Calculated properties

Q: What does HSE06 hybrid DFT give for AgInTe2 (silver indium ditelluride) (Cmmm)?
A: The calculated min. direct gap is 0.72 eV.
When AgInTe2 (I-42d) is measured, the smallest direct gap is 1.12 eV (300 K, absorption).

Task: estimate the HSE06 hybrid DFT result for F7SrTa (Cmcm).
Answer: calculated min. direct gap 7.25 eV